Simulation summary

compound; symmetry; functional; magnetic moment [μB/atom]
Cs2PbO2; P21/c; r2SCAN+rVV10; 0.00
PbRh; P6/mmm; r2SCAN; 0.00
Cr7Mo2N10; P2/m; r2SCAN; 0.00
β-uranyl sulfate; P21/c; r2SCAN; 0.00
L12 AuCu3; -; r2SCAN; 0.00
Ti2MoAl; Fm-3m; r2SCAN; 0.00
LiAg2AuTe2; I4122; r2SCAN+rVV10; 0.00
GaSr2BaS4Cl; I4/mcm; r2SCAN+rVV10; 0.00